First-principles data

GdTi4Cu8 (I4/mmm, no. 139) by PBE+U -> unit cell volume 389.7 Å³, number of formula units Z 2
Sc4InSnC2 (P-6m2) by DFT (PBEsol) -> cell volume V 143.2 Å³, number of formula units Z 1, volume per atom 17.90 Å³
Cd2Zn4S3Te3 (Cm, no. 8) by Stillinger-Weber (force field) -> unit cell volume (Z = 2) 612.7 Å³
HoPt7Si2 (I4/mmm, no. 139) by DFT (r2SCAN) -> conventional cell volume (20 atoms) 321.4 Å³
Ga15AlMo8O48 (Fmm2, no. 42) by r²SCANh -> unit cell volume 2929 Å³, number of formula units Z 4
TiTa2Si6 (C222, no. 21) by DFT (PBEsol) -> conventional cell volume (Z = 2) 254.7 Å³
ScAgSn (P-6m2, no. 187) by SevenNet-0 (machine-learned potential) -> volume of the conventional unit cell (Z = 1) 64.71 Å³
TaNbPt10 (C2/m) by DFT (PBEsol) -> cell volume V (24 atoms) 367.1 Å³